[DFT-PBEsol] CaCd2As2 (space group P-3m1, #164) (remark: doubtful: the gap is so narrow that the bands may be inverted): mean electron effective mass = 0.04 m_e
[DFT-PBEsol] SiGe (space group P3m1, #156) (remark: doubtful: the k-points may have missed a band edge, or a crossing of bands): computed gap between filled and empty levels = 0.200 eV, computed widest gap near the Fermi level = 0.207 eV; vs observed: Si0.5Ge0.5 (alloy, amorphous): optical gap 1.45 eV (film, hydrogenated a-Si,Ge:H, about 50 at.% Ge, glow discharge, Tauc plot)
[r2SCAN+rVV10] Cr(SH)S (space group R3m): largest atomic moment = 2.73 μB, magnetisation = 0.00 T, lead of parallel spins over the best other order = -4 meV per magnetic atom
[DFT-PBE] Ta3GeC (space group I4/mcm, #140): net magnetic moment = 0.00 μB/atom